{"compound": "InSn4 intermetallic", "space_group": "Immm", "method": "DFT (r2SCAN)", "permittivity at 633 nm (ε1)": -38, "permittivity at 633 nm (ε2)": 31}
{"compound": "HfNbMoZn", "space_group": "P4mm", "method": "DFT (r2SCAN)", "permittivity at 633 nm (ε1)": 1.9, "permittivity at 633 nm (ε2)": 25}
{"compound": "barium zinc germanide (Ba2Zn5Ge3)", "space_group": "Ibam", "method": "DFT (r2SCAN)", "permittivity at 633 nm (ε1)": 6.0, "permittivity at 633 nm (ε2)": 19}
{"compound": "HfZrC", "space_group": "C2/m", "method": "DFT (r2SCAN)", "permittivity at 633 nm (ε1)": -2.1, "permittivity at 633 nm (ε2)": 13}
{"compound": "strontium iridium oxide (Sr2IrO3)", "space_group": "Immm", "method": "DFT (r2SCAN)", "permittivity at 633 nm (ε1)": 3.0, "permittivity at 633 nm (ε2)": 2.4}
{"compound": "Ca3Al8 intermetallic", "space_group": "Immm", "method": "DFT (r2SCAN)", "permittivity at 633 nm (ε1)": -0.55, "permittivity at 633 nm (ε2)": 23}
{"compound": "CuAg4 intermetallic", "space_group": "I4/mmm", "method": "DFT (r2SCAN)", "permittivity at 633 nm (ε1)": -15, "permittivity at 633 nm (ε2)": 1.6}
{"compound": "calcium silver germanide (Ca5Ag2Ge)", "space_group": "I4/mcm", "method": "DFT (r2SCAN)", "permittivity at 633 nm (ε1)": -6.7, "permittivity at 633 nm (ε2)": 14}
{"compound": "Li3Hg2Tl", "space_group": "P4/mmm", "method": "DFT (r2SCAN)", "permittivity at 633 nm (ε1)": -18, "permittivity at 633 nm (ε2)": 10}
{"compound": "barium rhodium germanide (BaRhGe)", "space_group": "P2_1/c", "method": "DFT (r2SCAN)", "permittivity at 633 nm (ε1)": 1.7, "permittivity at 633 nm (ε2)": 11}
{"compound": "Y3Ni2Au intermetallic", "space_group": "P4/mmm", "method": "DFT (r2SCAN)", "permittivity at 633 nm (ε1)": -1.9, "permittivity at 633 nm (ε2)": 8.2}
{"compound": "cobalt aluminum boride (Co2AlB2)", "space_group": "P4/mbm", "method": "DFT (r2SCAN)", "permittivity at 633 nm (ε1)": -0.03, "permittivity at 633 nm (ε2)": 9.9}
{"compound": "yttrium palladium copper germanide (Y2PdCu3Ge4)", "space_group": "P-4m2", "method": "DFT (r2SCAN)", "permittivity at 633 nm (ε1)": -3.1, "permittivity at 633 nm (ε2)": 16}
{"compound": "La4Sb3Te", "space_group": "I4/mmm", "method": "r2SCAN+rVV10", "permittivity at 633 nm (ε1)": 10, "permittivity at 633 nm (ε2)": 8.5}
{"compound": "Ru3PdGa4 intermetallic", "space_group": "Pmmm", "method": "DFT (r2SCAN)", "permittivity at 633 nm (ε1)": 3.5, "permittivity at 633 nm (ε2)": 16}
{"compound": "In6Ga5Sn intermetallic", "space_group": "C2/m", "method": "DFT (r2SCAN)", "permittivity at 633 nm (ε1)": -37, "permittivity at 633 nm (ε2)": 27}
{"compound": "NpMn2 intermetallic", "space_group": "Fd-3m", "method": "DFT (r2SCAN)", "permittivity at 633 nm (ε1)": -18, "permittivity at 633 nm (ε2)": 33}
{"compound": "yttrium vanadium germanide (YV2Ge2)", "space_group": "I4/mmm", "method": "DFT (r2SCAN)", "permittivity at 633 nm (ε1)": 4.3, "permittivity at 633 nm (ε2)": 23}
{"compound": "NbVPt2 intermetallic", "space_group": "P4/mmm", "method": "DFT (r2SCAN)", "permittivity at 633 nm (ε1)": -5.0, "permittivity at 633 nm (ε2)": 36}
{"compound": "Au2CuGa intermetallic", "space_group": "P4/mmm", "method": "DFT (r2SCAN)", "permittivity at 633 nm (ε1)": -14, "permittivity at 633 nm (ε2)": 14}
{"compound": "HfRhIrAl", "space_group": "F-43m", "method": "DFT (r2SCAN)", "permittivity at 633 nm (ε1)": 6.1, "permittivity at 633 nm (ε2)": 19}
{"compound": "samarium platinum silicide (SmPtSi)", "space_group": "I4_1md", "method": "DFT (r2SCAN)", "permittivity at 633 nm (ε1)": -4.3, "permittivity at 633 nm (ε2)": 13}
{"compound": "protactinium cobalt phosphide (PaCo5P2)", "space_group": "Immm", "method": "DFT (r2SCAN)", "permittivity at 633 nm (ε1)": 3.2, "permittivity at 633 nm (ε2)": 32}
{"compound": "CrAl3 intermetallic", "space_group": "I4/mmm", "method": "DFT (r2SCAN)", "permittivity at 633 nm (ε1)": 5.7, "permittivity at 633 nm (ε2)": 29}